Simulation summary

Q: What does DFT-r2SCAN give for YPdAgIn (F-43m, cubic)?
A: The plasma frequency ωp is 5.32 eV, the root-mean-square Fermi velocity is 6.42 ×10⁵ m/s and the ρ0 × λ is 11.8 ×10⁻¹⁶ Ω m².

Task: estimate the DFT-r2SCAN result for Sc8Zn2In (C2/m, monoclinic).
Answer: plasma frequency ωp 1.81 eV, root-mean-square Fermi velocity 1.88 ×10⁵ m/s, ρ0 × λ 30.7 ×10⁻¹⁶ Ω m², min. plasma freq. 1.39 eV, ωp,max 2.00 eV and ρλ product along the best axis 24.4 ×10⁻¹⁶ Ω m²

Task: estimate the DFT-r2SCAN result for TiPd9Te2 (P4/mmm, tetragonal).
Answer: plasma frequency ωp 3.08 eV, root-mean-square Fermi velocity 2.97 ×10⁵ m/s, ρ0 × λ 16.8 ×10⁻¹⁶ Ω m², min. plasma freq. 2.41 eV, ωp,max 3.37 eV and ρλ product along the best axis 14.4 ×10⁻¹⁶ Ω m²

Q: What does DFT-r2SCAN give for TiMo3Mn2B4 (Amm2)?
A: The plasma frequency ωp is 2.06 eV, the root-mean-square Fermi velocity is 2.12 ×10⁵ m/s, the ρ0 × λ is 28.3 ×10⁻¹⁶ Ω m², the min. plasma freq. is 1.95 eV, the ωp,max is 2.15 eV and the ρλ product along the best axis is 27.4 ×10⁻¹⁶ Ω m².

Q: What does DFT-r2SCAN give for CrTa3Se6 (P6322)?
A: The plasma frequency ωp is 1.19 eV, the root-mean-square Fermi velocity is 1.84 ×10⁵ m/s, the ρ0 × λ is 76.0 ×10⁻¹⁶ Ω m², the min. plasma freq. is 1.12 eV, the ωp,max is 1.23 eV and the ρλ product along the best axis is 74.8 ×10⁻¹⁶ Ω m².

Task: estimate the r²SCAN+rVV10 result for Ag3Au2Br8 (P-1, triclinic).
Answer: plasma frequency ωp 2.44 eV, root-mean-square Fermi velocity 4.66 ×10⁵ m/s, ρ0 × λ 40.8 ×10⁻¹⁶ Ω m², min. plasma freq. 0.23 eV, ωp,max 4.09 eV and ρλ product along the best axis 14.4 ×10⁻¹⁶ Ω m²

Task: estimate the DFT-r2SCAN result for U2Ir2In (P4/mbm, tetragonal).
Answer: plasma frequency ωp 1.70 eV, root-mean-square Fermi velocity 1.51 ×10⁵ m/s, ρ0 × λ 29.8 ×10⁻¹⁶ Ω m², min. plasma freq. 1.64 eV, ωp,max 1.81 eV and ρλ product along the best axis 26.6 ×10⁻¹⁶ Ω m²

Task: estimate the DFT-r2SCAN result for HoCoSn (Pnma, orthorhombic).
Answer: plasma frequency ωp 1.56 eV, root-mean-square Fermi velocity 1.96 ×10⁵ m/s, ρ0 × λ 43.8 ×10⁻¹⁶ Ω m², min. plasma freq. 1.49 eV, ωp,max 1.62 eV and ρλ product along the best axis 43.5 ×10⁻¹⁶ Ω m²

Task: estimate the DFT-r2SCAN result for Ce3Ga4Cl (I4/mcm, tetragonal).
Answer: plasma frequency ωp 2.17 eV, root-mean-square Fermi velocity 3.09 ×10⁵ m/s, ρ0 × λ 36.1 ×10⁻¹⁶ Ω m², min. plasma freq. 2.12 eV, ωp,max 2.25 eV and ρλ product along the best axis 34.3 ×10⁻¹⁶ Ω m²

Task: estimate the DFT-r2SCAN result for Sc3Pd12Cu (P4/mmm, tetragonal).
Answer: plasma frequency ωp 3.81 eV, root-mean-square Fermi velocity 3.11 ×10⁵ m/s, ρ0 × λ 13.8 ×10⁻¹⁶ Ω m², min. plasma freq. 2.91 eV, ωp,max 4.19 eV and ρλ product along the best axis 11.8 ×10⁻¹⁶ Ω m²

Task: estimate the DFT-r2SCAN result for ScRu2Ge (P4/mmm).
Answer: plasma frequency ωp 5.08 eV, root-mean-square Fermi velocity 5.74 ×10⁵ m/s, ρ0 × λ 11.5 ×10⁻¹⁶ Ω m², min. plasma freq. 4.92 eV, ωp,max 5.38 eV and ρλ product along the best axis 10.1 ×10⁻¹⁶ Ω m²

Q: What does DFT-r2SCAN give for LaAgGa3 (I-4m2, tetragonal)?
A: The plasma frequency ωp is 4.40 eV, the root-mean-square Fermi velocity is 7.43 ×10⁵ m/s, the ρ0 × λ is 19.7 ×10⁻¹⁶ Ω m², the min. plasma freq. is 3.91 eV, the ωp,max is 4.62 eV and the ρλ product along the best axis is 19.0 ×10⁻¹⁶ Ω m².

Task: estimate the DFT-r2SCAN result for Pd5Zn (Cmmm, orthorhombic).
Answer: plasma frequency ωp 5.15 eV, root-mean-square Fermi velocity 3.82 ×10⁵ m/s, ρ0 × λ 9.35 ×10⁻¹⁶ Ω m², min. plasma freq. 4.47 eV, ωp,max 5.91 eV and ρλ product along the best axis 7.25 ×10⁻¹⁶ Ω m²

Q: What does DFT-r2SCAN give for Ni4Pt4Cu5 (I4/m)?
A: The plasma frequency ωp is 4.02 eV, the root-mean-square Fermi velocity is 3.20 ×10⁵ m/s, the ρ0 × λ is 14.1 ×10⁻¹⁶ Ω m², the min. plasma freq. is 3.94 eV, the ωp,max is 4.05 eV and the ρλ product along the best axis is 13.5 ×10⁻¹⁶ Ω m².

Q: What does DFT-r2SCAN give for Sr5Ag2Au (I4/mcm)?
A: The plasma frequency ωp is 2.34 eV, the root-mean-square Fermi velocity is 3.53 ×10⁵ m/s, the ρ0 × λ is 33.6 ×10⁻¹⁶ Ω m², the min. plasma freq. is 2.25 eV, the ωp,max is 2.38 eV and the ρλ product along the best axis is 32.5 ×10⁻¹⁶ Ω m².

Task: estimate the DFT-r2SCAN result for In12Sn6Bi (R-3m, rhombohedral).
Answer: plasma frequency ωp 4.30 eV, root-mean-square Fermi velocity 7.04 ×10⁵ m/s, ρ0 × λ 20.3 ×10⁻¹⁶ Ω m², min. plasma freq. 4.19 eV, ωp,max 4.51 eV and ρλ product along the best axis 19.2 ×10⁻¹⁶ Ω m²

Task: estimate the r²SCAN+rVV10 result for Ca3AuSn3Bi2 (P-62m, hexagonal).
Answer: plasma frequency ωp 4.51 eV, root-mean-square Fermi velocity 6.88 ×10⁵ m/s, ρ0 × λ 17.8 ×10⁻¹⁶ Ω m², min. plasma freq. 3.50 eV, ωp,max 4.94 eV and ρλ product along the best axis 14.9 ×10⁻¹⁶ Ω m²

Q: What does DFT-r2SCAN give for Ca2PdCu2 (Immm)?
A: The plasma frequency ωp is 4.95 eV, the root-mean-square Fermi velocity is 6.67 ×10⁵ m/s, the ρ0 × λ is 13.8 ×10⁻¹⁶ Ω m², the min. plasma freq. is 4.21 eV, the ωp,max is 5.41 eV and the ρλ product along the best axis is 11.6 ×10⁻¹⁶ Ω m².

Q: What does DFT-r2SCAN give for Cu4ScTe4 (I-42m, tetragonal)?
A: The plasma frequency ωp is 2.57 eV, the root-mean-square Fermi velocity is 3.65 ×10⁵ m/s, the ρ0 × λ is 28.6 ×10⁻¹⁶ Ω m², the min. plasma freq. is 2.54 eV, the ωp,max is 2.58 eV and the ρλ product along the best axis is 28.4 ×10⁻¹⁶ Ω m².

Q: What does DFT-r2SCAN give for Hf4NiGa (I422, tetragonal)?
A: The plasma frequency ωp is 3.04 eV, the root-mean-square Fermi velocity is 2.61 ×10⁵ m/s, the ρ0 × λ is 15.8 ×10⁻¹⁶ Ω m², the min. plasma freq. is 2.30 eV, the ωp,max is 4.14 eV and the ρλ product along the best axis is 9.47 ×10⁻¹⁶ Ω m².

Q: What does DFT-r2SCAN give for HfZr4N6 (Cmcm, orthorhombic)?
A: The plasma frequency ωp is 3.38 eV, the root-mean-square Fermi velocity is 4.70 ×10⁵ m/s, the ρ0 × λ is 22.2 ×10⁻¹⁶ Ω m², the min. plasma freq. is 2.18 eV, the ωp,max is 4.63 eV and the ρλ product along the best axis is 12.9 ×10⁻¹⁶ Ω m².

Q: What does DFT-r2SCAN give for Sr2AgSn3 (Fmmm, orthorhombic)?
A: The plasma frequency ωp is 1.84 eV, the root-mean-square Fermi velocity is 4.10 ×10⁵ m/s, the ρ0 × λ is 62.5 ×10⁻¹⁶ Ω m², the min. plasma freq. is 1.36 eV, the ωp,max is 2.24 eV and the ρλ product along the best axis is 42.4 ×10⁻¹⁶ Ω m².

Task: estimate the DFT-r2SCAN result for BaMg6Zn3 (P21/m, monoclinic).
Answer: plasma frequency ωp 3.72 eV, root-mean-square Fermi velocity 5.30 ×10⁵ m/s, ρ0 × λ 20.6 ×10⁻¹⁶ Ω m², min. plasma freq. 3.03 eV, ωp,max 4.61 eV and ρλ product along the best axis 14.3 ×10⁻¹⁶ Ω m²

Task: estimate the DFT-r2SCAN result for ordered ScSe0.2S0.8 (Immm, orthorhombic).
Answer: plasma frequency ωp 5.82 eV, root-mean-square Fermi velocity 6.64 ×10⁵ m/s, ρ0 × λ 10.1 ×10⁻¹⁶ Ω m², min. plasma freq. 5.44 eV, ωp,max 6.25 eV and ρλ product along the best axis 8.99 ×10⁻¹⁶ Ω m²

Q: What does DFT-r2SCAN give for Ti5Sn4 (P63/mcm, hexagonal)?
A: The plasma frequency ωp is 2.41 eV, the root-mean-square Fermi velocity is 3.06 ×10⁵ m/s, the ρ0 × λ is 27.5 ×10⁻¹⁶ Ω m², the min. plasma freq. is 2.19 eV, the ωp,max is 2.80 eV and the ρλ product along the best axis is 23.2 ×10⁻¹⁶ Ω m².

Q: What does DFT-r2SCAN give for Sc3ZrRh4 (R-3m, rhombohedral)?
A: The plasma frequency ωp is 4.88 eV, the root-mean-square Fermi velocity is 4.84 ×10⁵ m/s, the ρ0 × λ is 11.1 ×10⁻¹⁶ Ω m², the min. plasma freq. is 4.82 eV, the ωp,max is 4.91 eV and the ρλ product along the best axis is 11.0 ×10⁻¹⁶ Ω m².

Q: What does DFT-r2SCAN give for NiPt3Zn4 (I4/mmm, tetragonal)?
A: The plasma frequency ωp is 7.07 eV, the root-mean-square Fermi velocity is 10.7 ×10⁵ m/s, the ρ0 × λ is 11.0 ×10⁻¹⁶ Ω m², the min. plasma freq. is 6.22 eV, the ωp,max is 8.53 eV and the ρλ product along the best axis is 7.56 ×10⁻¹⁶ Ω m².

Q: What does DFT-r2SCAN give for HfMn12 (C2, monoclinic)?
A: The plasma frequency ωp is 1.16 eV, the root-mean-square Fermi velocity is 1.29 ×10⁵ m/s, the ρ0 × λ is 53.8 ×10⁻¹⁶ Ω m², the min. plasma freq. is 1.11 eV, the ωp,max is 1.27 eV and the ρλ product along the best axis is 41.4 ×10⁻¹⁶ Ω m².

Q: What does DFT-r2SCAN give for Zr5Ru (C2/m)?
A: The plasma frequency ωp is 3.93 eV, the root-mean-square Fermi velocity is 3.26 ×10⁵ m/s, the ρ0 × λ is 11.2 ×10⁻¹⁶ Ω m², the min. plasma freq. is 3.22 eV, the ωp,max is 4.85 eV and the ρλ product along the best axis is 7.54 ×10⁻¹⁶ Ω m².

Q: What does DFT-r2SCAN give for Y2PtCu3Al4 (P-4m2, tetragonal)?
A: The plasma frequency ωp is 5.22 eV, the root-mean-square Fermi velocity is 6.29 ×10⁵ m/s, the ρ0 × λ is 11.7 ×10⁻¹⁶ Ω m², the min. plasma freq. is 4.19 eV, the ωp,max is 5.67 eV and the ρλ product along the best axis is 9.89 ×10⁻¹⁶ Ω m².

Task: estimate the DFT-r2SCAN result for Y2Co3Ga9 (Cmcm, orthorhombic).
Answer: plasma frequency ωp 2.90 eV, root-mean-square Fermi velocity 3.78 ×10⁵ m/s, ρ0 × λ 23.7 ×10⁻¹⁶ Ω m², min. plasma freq. 2.19 eV, ωp,max 3.26 eV and ρλ product along the best axis 19.1 ×10⁻¹⁶ Ω m²

Task: estimate the DFT-r2SCAN result for ScAg2Zn10 (Fmmm).
Answer: plasma frequency ωp 5.73 eV, root-mean-square Fermi velocity 7.22 ×10⁵ m/s, ρ0 × λ 11.7 ×10⁻¹⁶ Ω m², min. plasma freq. 5.49 eV, ωp,max 6.11 eV and ρλ product along the best axis 11.3 ×10⁻¹⁶ Ω m²